Calculated properties

crystal	symmetry	method	result
ScAu₆Si₂	P4/mmm	DFT-r2SCAN	plasma frequency 5.04 eV; rms Fermi velocity 7.41 ×10⁵ m/s; resistivity times mean free path 14.9 ×10⁻¹⁶ Ω m²; lowest plasma frequency 4.99 eV; highest plasma frequency 5.07 eV; resistivity times mean free path along best axis 14.8 ×10⁻¹⁶ Ω m²
YFe2B6	Immm	DFT-r2SCAN	plasma frequency 1.76 eV; rms Fermi velocity 2.22 ×10⁵ m/s; resistivity times mean free path 39.2 ×10⁻¹⁶ Ω m²; lowest plasma frequency 1.66 eV; highest plasma frequency 1.86 eV; resistivity times mean free path along best axis 37.7 ×10⁻¹⁶ Ω m²
Li2MgPb	Fm-3m	DFT-r2SCAN	plasma frequency 5.00 eV; rms Fermi velocity 9.32 ×10⁵ m/s; resistivity times mean free path 18.9 ×10⁻¹⁶ Ω m²
Ba2IrPdAl4	Amm2	DFT-r2SCAN	plasma frequency 3.46 eV; rms Fermi velocity 4.38 ×10⁵ m/s; resistivity times mean free path 19.8 ×10⁻¹⁶ Ω m²; lowest plasma frequency 2.49 eV; highest plasma frequency 4.09 eV; resistivity times mean free path along best axis 14.7 ×10⁻¹⁶ Ω m²
Y₄Mg₂C	Cmmm	DFT-r2SCAN	plasma frequency 0.95 eV; rms Fermi velocity 1.50 ×10⁵ m/s; resistivity times mean free path 94.3 ×10⁻¹⁶ Ω m²; lowest plasma frequency 0.88 eV; highest plasma frequency 1.05 eV; resistivity times mean free path along best axis 76.7 ×10⁻¹⁶ Ω m²
SnBi	I4̄m2	r2SCAN+rVV10	plasma frequency 8.67 eV; rms Fermi velocity 12.9 ×10⁵ m/s; resistivity times mean free path 8.80 ×10⁻¹⁶ Ω m²; lowest plasma frequency 8.42 eV; highest plasma frequency 8.79 eV; resistivity times mean free path along best axis 8.54 ×10⁻¹⁶ Ω m²
TaMoCo6	P-6m2	DFT-r2SCAN	plasma frequency 2.84 eV; rms Fermi velocity 2.62 ×10⁵ m/s; resistivity times mean free path 18.3 ×10⁻¹⁶ Ω m²; lowest plasma frequency 2.57 eV; highest plasma frequency 2.96 eV; resistivity times mean free path along best axis 17.1 ×10⁻¹⁶ Ω m²
CaLa₃Zn₂	Pmc2₁	DFT-r2SCAN	plasma frequency 2.14 eV; rms Fermi velocity 2.69 ×10⁵ m/s; resistivity times mean free path 30.6 ×10⁻¹⁶ Ω m²; lowest plasma frequency 1.88 eV; highest plasma frequency 2.53 eV; resistivity times mean free path along best axis 22.8 ×10⁻¹⁶ Ω m²
Sc₂ZrFe	Cmcm	DFT-r2SCAN	plasma frequency 2.07 eV; rms Fermi velocity 2.19 ×10⁵ m/s; resistivity times mean free path 28.3 ×10⁻¹⁶ Ω m²; lowest plasma frequency 1.46 eV; highest plasma frequency 2.79 eV; resistivity times mean free path along best axis 16.3 ×10⁻¹⁶ Ω m²
Ba₂Mg₁₆Zn	R3m	DFT-r2SCAN	plasma frequency 3.09 eV; rms Fermi velocity 4.20 ×10⁵ m/s; resistivity times mean free path 23.5 ×10⁻¹⁶ Ω m²; lowest plasma frequency 2.90 eV; highest plasma frequency 3.44 eV; resistivity times mean free path along best axis 19.3 ×10⁻¹⁶ Ω m²
SrIr₂SnSb	P4/nmm	DFT-r2SCAN	plasma frequency 3.44 eV; rms Fermi velocity 4.11 ×10⁵ m/s; resistivity times mean free path 19.5 ×10⁻¹⁶ Ω m²; lowest plasma frequency 2.12 eV; highest plasma frequency 3.94 eV; resistivity times mean free path along best axis 15.2 ×10⁻¹⁶ Ω m²
LaY₃Se₄	P6₃/mmc	r2SCAN+rVV10	plasma frequency 3.46 eV; rms Fermi velocity 4.92 ×10⁵ m/s; resistivity times mean free path 22.4 ×10⁻¹⁶ Ω m²; lowest plasma frequency 3.04 eV; highest plasma frequency 4.19 eV; resistivity times mean free path along best axis 17.0 ×10⁻¹⁶ Ω m²